Calculations on Hg2In2S [R-3m] with r2SCAN, harmonic yield a r2SCAN rms vibrational amplitude of In per Cartesian direction at 298 K of 0.1485 angstrom.